{"formula": "ZnMnFe4O8", "sg": "F-43m", "xc": "HSE06", "high-frequency dielectric constant ε∞": 5.04, "RI": 2.24, "optical birefringence": 0.000, "reflectance R (hν < Eg)": 0.147, "optical polarizability [Å³ per formula unit]": 21.0}
{"formula": "Ho2Be2SiO7", "sg": "P-421m", "xc": "r2SCAN", "high-frequency dielectric constant ε∞": 3.39, "ionic dielectric constant": 7.32, "RI": 1.84, "optical birefringence": 0.039, "reflectance R (hν < Eg)": 0.088, "optical polarizability [Å³ per formula unit]": 13.2}
{"formula": "Nd2MgRuO6", "sg": "P21/c", "xc": "r2SCAN and HSE06", "high-frequency dielectric constant ε∞": 4.75, "ionic dielectric constant": 12.3, "RI": 2.18, "optical birefringence": 0.024, "reflectance R (hν < Eg)": 0.138, "optical polarizability [Å³ per formula unit]": 16.0}
{"formula": "CaAl2SiN4", "sg": "Pmn21", "xc": "r2SCAN", "high-frequency dielectric constant ε∞": 4.43, "ionic dielectric constant": 4.89, "RI": 2.10, "optical birefringence": 0.027, "reflectance R (hν < Eg)": 0.126, "optical polarizability [Å³ per formula unit]": 11.6}